Simulation summary

When Pr2Co2I in P63/mmc is calculated with r²SCAN+rVV10, the Pr 5d orbital occupancy per atom is 2.4, the DOS-weighted average of E − E_F over occupied Pr 5d states is -2.40 eV, the Co 3d orbital occupancy per atom is 7.7, the DOS-weighted average of E − E_F over occupied Co 3d states is -2.63 eV, the I 5p orbital occupancy per atom is 5.3 and the DOS-weighted average of E − E_F over occupied I 5p states is -5.19 eV.
We ran r2SCAN meta-GGA on tetragonal nickel ruthenium zinc carbide Ni2RuZnC in P4/mmm and found that its C 2p orbital occupancy per atom is 3.4 and its DOS-weighted average of E − E_F over occupied C 2p states is -5.93 eV.
We ran r2SCAN meta-GGA on orthorhombic intermetallic YbMgAu in Pnma and found that its Yb 5d orbital occupancy per atom is 2.1, its DOS-weighted average of E − E_F over occupied Yb 5d states is -2.80 eV, its Yb 4f orbital occupancy per atom is 13.8, its DOS-weighted average of E − E_F over occupied Yb 4f states is -0.33 eV, its Au 5d orbital occupancy per atom is 9.7 and its DOS-weighted average of E − E_F over occupied Au 5d states is -5.18 eV.
We ran r²SCAN+U on monoclinic Zn2Mn(PO4)2 in P2_1/c and found that its O 2p orbital occupancy per atom is 5.2 and its O 2p-band center vs. VBM (occupied states) is -4.20 eV.
When orthorhombic intermetallic Ba2GaSn3 in Pmm2 is calculated with r2SCAN meta-GGA, the Ba 5p orbital occupancy per atom is 6.0, the DOS-weighted average of E − E_F over occupied Ba 5p states is -13.98 eV, the Ga 4s orbital occupancy per atom is 1.3, the DOS-weighted average of E − E_F over occupied Ga 4s states is -6.63 eV, the Ga 4p orbital occupancy per atom is 2.5 and the DOS-weighted average of E − E_F over occupied Ga 4p states is -2.75 eV.
We ran r2SCAN meta-GGA on orthorhombic calcium copper silicide Ca3Cu4Si4 in Immm and found that its Cu 3d orbital occupancy per atom is 9.7, its DOS-weighted average of E − E_F over occupied Cu 3d states is -3.51 eV, its Si 3p orbital occupancy per atom is 3.7 and its DOS-weighted average of E − E_F over occupied Si 3p states is -2.70 eV.
We ran r2SCAN meta-GGA on tetragonal intermetallic Sc5Rh4Au in P4/mmm and found that its Sc 3d orbital occupancy per atom is 1.8, its DOS-weighted average of E − E_F over occupied Sc 3d states is -2.56 eV, its Rh 4d orbital occupancy per atom is 8.4, its DOS-weighted average of E − E_F over occupied Rh 4d states is -2.85 eV, its Au 5d orbital occupancy per atom is 9.6 and its DOS-weighted average of E − E_F over occupied Au 5d states is -5.34 eV.
When rhombohedral intermetallic Pd4Cu3 in R-3m is calculated with r2SCAN meta-GGA, the Pd 4d orbital occupancy per atom is 9.4, the DOS-weighted average of E − E_F over occupied Pd 4d states is -2.50 eV, the Cu 3d orbital occupancy per atom is 9.8 and the DOS-weighted average of E − E_F over occupied Cu 3d states is -2.14 eV.